Simulation summary

| Crystal | Space group | Functional | Result |
|---|---|---|---|
| K4U3NbO12 (potassium uranium niobium oxide) | Im-3m, cubic | r2SCAN+U | electron effective mass mn* (density of states) 11 m_0; effective DOS Nc (T = 300 K) 9.6e+20 cm^-3; energy separation to the next conduction band of the same spin 0.00 eV; density-of-states mass md* for holes 49 m_0; effective density of states at the valence band edge at room temperature 8.5e+21 cm^-3; energy offset ΔE to the next same-spin valence band 0.00 eV |
| YIrP (yttrium iridium phosphide) | P2_13, cubic | r2SCAN | Drude plasma energy ħΩ_p 0.97 eV; Fermi-surface rms average of vF 2.15 ×10⁵ m/s; figure of merit ρ0λ 132 ×10⁻¹⁶ Ω m² |